Simulation summary

At the r²SCAN level, rhombohedral IrTl₃Na₃O₈ [#166] shows an energy above the convex hull of 8 meV atom⁻¹, a cohesive energy of the solid of 3.78 eV per atom, a density of states at the Fermi energy of 0.25 per eV per atom, a bare Sommerfeld coefficient of 9.0 mJ/(mol K²), a crystallographic density Dx of 7.89 g/cm3 and a heat of formation with spin-orbit effects included of -1.149 eV per atom.
At the PBEsol+DMFT level, Rh2NiAl4 [R-3m] shows a linear specific heat coefficient γ of 4.963 mJ/(mol K²).